Calculated properties

formula & symmetry & functional & result \\
\hline
trigonal CdHgTe2 & P3m1, No. 156 & PET-OMat-S (machine-learned potential) & unit cell volume 587.2 Å³; number of formula units Z 4 \\
Bi4NI & P3m1 & LDA & unit cell volume 332.1 Å³; number of atoms in the cell 12; volume per atom 27.67 Å³ \\